Calculated properties

According to PET-OMAD-S (machine-learned potential), Zn6S5Se (space group R3m) has an E_form of -0.80 eV per atom. According to r2SCAN+rVV10 shifted to the HSE06 gap, C18H38N4O7 (space group C2) has a RI (long-wavelength limit) of 1.57, an ion-clamped dielectric constant of 2.46, a RI at 589 nm of 1.58, a long-wavelength birefringence of 0.047, an optical anisotropy Δn (589 nm) of 0.048 and an Abbe's number of 61. At the DFT (r2SCAN) level, SrMgRh (space group I4/mmm) shows a N(EF) of 0.45 per eV per atom. According to hybrid DFT (HSE06), MgCd3S3Se (space group Cm) has a separation of the closest pair of atoms of 2.473 angstrom. According to r2SCAN+rVV10 with HSE06 band edges, BaWO4(001) deposited on cubic PbTiO3(100) has a valence-band edge of BaWO4 above that of PbTiO3 of -2.17 eV and a conduction-band edge of BaWO4 above that of PbTiO3 of 1.34 eV. At the DFT (r2SCAN) level, a neutral vacant La site in orthorhombic lanthanum scandium oxide (at the La-rich extreme) shows a formation energy before relaxation of 15.12 eV and a variation of the total magnetic moment of 1 Bohr magnetons. At the r2SCAN+rVV10 level, Ga2AmSe4 (space group Cccm) shows an E_form of -1.11 eV per atom. At the LAK level, Ba3ZrTi2O9 (space group Amm2) ((001) biaxial strain, ε = -1%) (remark: doubtful) shows a hole effective mass (harmonic mean over directions) of 1.378 mₑ. According to constrained RPA (on r2SCAN's bands without spin), CaAgF4 (space group I4/mcm) (bands: r2scan) has a cRPA Hubbard U for the frontier d bands of 4.9 eV, a U/W (cRPA, frontier d bands) of 10.59 and a ratio (cost of electron transfer between two ions)/(orbital broadening by hopping) of 12.76. At the hybrid DFT (HSE06) level, Mo4W5Ir3Pt3Al9 (space group P1) shows a calculated band gap of 0.00 eV. At the BLYP level, a neutral vacant O site in SnB2TiO6 (space group R-3) (40-atom supercell) shows a calculated HOMO-LUMO gap of 0.959 eV. According to r2SCAN-L, V15Ta (space group Cmmm) has a density of states within about 0.4 eV of the Fermi energy of 1.647 states/eV per atom. According to WC, Mn2IrRh2PtAl2 (space group P-4m2) has a density of states within about 0.2 eV of the Fermi energy of 0.297 states/eV per atom, a spin polarization around the Fermi energy of 47.20 % and a maximum local spin moment of 3.560 Bohr magnetons. According to r2SCAN+SOC, Na2FeSe2 (space group Ibam) has a magnetic anisotropy energy density of 0.24 MJ/m³ and a magnetic anisotropy ΔE of 0.17 meV per magnetic atom. According to DFT (PBEsol), Sb2SO6 (space group C2/c) (-2.25% biaxial strain in the (010) plane, other dimensions held) has a minimum optical phonon frequency ω_min at the Γ point (imaginary modes negative) of 61.77 1/cm, an average high-frequency dielectric constant of 5.052 and an orientationally averaged refractive index in the long-wavelength limit of 2.248. At the DFT (r2SCAN) level, a dilute B solute on Ge's site in Fe2CoGe (space group F-43m) shows a ΔH_soln (at solute saturation) of 1.82 eV and a volume change of the host lattice of -5.5 Å³ per solute atom.